crystal	space group	system	functional	remark	result
glassy Ge$_{44}$Si$_{13}$Te$_{13}$S$_{30}$	-	-	r2SCAN+rVV10	a learned potential made the glass	harmonic heat capacity (500 K) 0.387 J/(g K); harmonic heat capacity (600 K) 0.392 J/(g K)
Pd$_{3}$In	Pmmn	-	HSE06	without LO-TO splitting	highest zone-center phonon 200 cm⁻¹
Cmcm CaPtO3(110) on Fm-3m Cs2PtCl6(110)	-	-	r2SCAN+rVV10	-	work of separation 0.71 J/m²; shortest distance across 2.41 Å; interface dipole 0.00 eV
Cd5S4Se	R3m	-0.5% biaxial strain in the (0001) plane	Stillinger-Weber (force field)	-	energy relative to the unstrained cell 0.499 meV/atom; mean in-plane stress, positive in tension -0.657 GPa
SrLa$_{3}$Mn$_{3}$CrO$_{12}$	R3	temperature: 600 K	r2SCAN+U	-	lattice thermal conductivity 1.5 W/(m K); isotopically pure lattice thermal conductivity 1.5 W/(m K); lattice thermal conductivity in 100 nm grains 1.5 W/(m K); lattice thermal diffusivity 0.46 mm²/s; isochoric heat capacity 3.33 MJ/(m³ K); heat capacity weighted anharmonic linewidth percent of frequency 7.3
Ca$_{7}$SnN$_{6}$	Ibam	-	r2SCAN shifted to the HSE06 gap	-	refractive index at 589 nm (along a) 2.61; refractive index at 589 nm (along b) 2.54; refractive index at 589 nm (along c) 2.48
MgPt6Bi	P4/mmm	-	r2SCAN	-	volume 16.3 Å³ per atom
Cr$_{4}$AlB$_{4}$	Immm	(010) surface, spin-restricted	PBEsol	-	work function 4.08 eV